Calculated properties

At the r²SCAN, harmonic, at constant volume level, Sr2AlSbO6 [R-3] (element: Sb) shows a r2SCAN harmonic phonon heat capacity at 298 K of 193 J/(mol K).
According to r²SCAN+rVV10, harmonic, at constant volume, CuTe [F-43m] has a r2SCAN harmonic phonon heat capacity at 298 K of 48.0 J/(mol K). When CuTe (Pmmn) is measured, the heat capacity is 13.013 cal/(mol K) (298 K).
At the r²SCAN, harmonic, at constant volume level, Li3LaAs2 [P-3m1] shows a r2SCAN harmonic phonon heat capacity at 298 K of 133.8 J/(mol K).
At the r²SCAN, harmonic, at constant volume level, triclinic lithium aluminum tantalum oxide Li7AlTa2O10 [P-1] shows a r2SCAN harmonic phonon heat capacity at 298 K of 364 J/(mol K).
According to r²SCAN, harmonic, at constant volume, Nowotny–Juza LiCdP has a r2SCAN harmonic phonon heat capacity at 298 K of 67.8 J/(mol K).
According to r²SCAN, harmonic, at constant volume, cubic copper beryllium silicide CuBeSi [F-43m] has a r2SCAN harmonic phonon heat capacity at 298 K of 63.6 J/(mol K).
According to r²SCAN, harmonic, at constant volume, hexagonal strontium copper arsenide SrCuAs [P63/mmc] has a r2SCAN harmonic phonon heat capacity at 298 K of 72.0 J/(mol K).
At the r²SCAN+rVV10, harmonic, at constant volume level, tetragonal Li2Ti2WOF14 [I41/a] shows a r2SCAN harmonic phonon heat capacity at 298 K of 392 J/(mol K).
At the r²SCAN+rVV10, harmonic, at constant volume level, rhombohedral cesium potassium cadmium phosphide Cs2K2CdP2 [R-3m] (element: K) shows a r2SCAN harmonic phonon heat capacity at 298 K of 168.7 J/(mol K).
According to r²SCAN, harmonic, at constant volume, cubic cobalt nickel beryllium silicide CoNiBeSi [F-43m] has a r2SCAN harmonic phonon heat capacity at 298 K of 82.4 J/(mol K).
At the r²SCAN+rVV10, harmonic, at constant volume level, monoclinic GeIr2Se2S [P21] (element: Ge) shows a r2SCAN harmonic phonon heat capacity at 298 K of 135.6 J/(mol K).
According to r²SCAN+rVV10, harmonic, at constant volume, triclinic Rb3Mo7S14F3 [P-1] has a r2SCAN harmonic phonon heat capacity at 298 K of 580 J/(mol K).
According to r²SCAN+rVV10, harmonic, at constant volume, rhombohedral Li4NbSe2Cl3 [R3m] has a r2SCAN harmonic phonon heat capacity at 298 K of 228 J/(mol K).
At the r²SCAN+rVV10, harmonic, at constant volume level, tetragonal Sn2ClF7 [P4mm] shows a r2SCAN harmonic phonon heat capacity at 298 K of 210 J/(mol K).
According to r²SCAN, harmonic, at constant volume, hexagonal Ba-Sn compound BaSn5 [P6/mmm] has a r2SCAN harmonic phonon heat capacity at 298 K of 147.6 J/(mol K).
At the r²SCAN+D4, harmonic, at constant volume level, rhombohedral Bi2Ge2PoTe4 [R3m] shows a r2SCAN harmonic phonon heat capacity at 298 K of 221.4 J/(mol K).
According to r²SCAN, harmonic, at constant volume, cubic iron silicide FeSi [Pm-3m] has a r2SCAN harmonic phonon heat capacity at 298 K of 41.0 J/(mol K). Experimentally, FeSi (P213) has a heat capacity of 11.4 cal/(mol K) (298 K).
At the r²SCAN, harmonic, at constant volume level, orthorhombic lanthanum technetium germanide LaTc4Ge2 [Cmmm] (element: Ge) shows a r2SCAN harmonic phonon heat capacity at 298 K of 163.1 J/(mol K).
According to r²SCAN, harmonic, at constant volume, rhombohedral calcium cobalt scandium oxide Ca3CoScO6 [R-3c] has a r2SCAN harmonic phonon heat capacity at 298 K of 213 J/(mol K).
According to r²SCAN, harmonic, at constant volume, tetragonal lithium thallium oxide LiTlO2 [I41/amd] (element: Li) has a r2SCAN harmonic phonon heat capacity at 298 K of 87.2 J/(mol K).
At the r²SCAN, harmonic, at constant volume level, cubic lanthanum platinum antimonide LaPtSb [F-43m] (element: Pt) shows a r2SCAN harmonic phonon heat capacity at 298 K of 73.2 J/(mol K).
At the r²SCAN, harmonic, at constant volume level, tetragonal barium copper arsenide BaCu2As2 [I4/mmm] shows a r2SCAN harmonic phonon heat capacity at 298 K of 120.5 J/(mol K).
According to r²SCAN, harmonic, at constant volume, hexagonal cesium iridium bromide Cs3Ir2Br9 [P63/mmc] (element: Cs) has a r2SCAN harmonic phonon heat capacity at 298 K of 339 J/(mol K).
According to r²SCAN+rVV10, harmonic, at constant volume, tetragonal YSi2 has a r2SCAN harmonic phonon heat capacity at 298 K of 67.2 J/(mol K).